Computed values

r²SCAN+rVV10 run on In4Se3S2 [C2/m, no. 12], at 300 K finished: median speed (heat carriers along the worst direction) = 1.2 km/s, median lifetime (heat carriers along the worst direction) = 8.6 ps
DFT-r2SCAN run on Nb2C (niobium carbide) [P-3m1, no. 164], at 300 K finished: median speed (heat carriers along the best direction) = 2.0 km/s, median lifetime (heat carriers along the best direction) = 44 ps
DFT-r2SCAN run on LiBa2B5O10 [P21/m, no. 11], at 300 K finished: median speed (heat carriers along the best direction) = 1.9 km/s, median lifetime (heat carriers along the best direction) = 4.4 ps
DFT-r2SCAN run on AgCO3 [C2/c, no. 15], at 300 K finished: median speed (heat carriers along the best direction) = 2.6 km/s
DFT-r2SCAN run on Ga4TiO8 (gallium titanium oxide) [C2/m, no. 12], at 600 K finished: median speed (heat carriers along the best direction) = 3.0 km/s, median lifetime (heat carriers along the best direction) = 2.3 ps
r²SCAN+U run on CuCr3O8 (copper chromium oxide) [C2/m, no. 12], at 300 K finished: median speed (heat carriers along the worst direction) = 1.6 km/s, median lifetime (heat carriers along the worst direction) = 2.7 ps
r²SCAN+rVV10 run on 4H-SnS2, at 300 K finished: median speed (heat carriers along the best direction) = 2.5 km/s, median lifetime (heat carriers along the best direction) = 16 ps
r²SCAN+U run on HfMoO4 (hafnium molybdenum oxide) [C2/m, no. 12], at 600 K finished: median speed (heat carriers along the best direction) = 3.3 km/s, median lifetime (heat carriers along the best direction) = 3.6 ps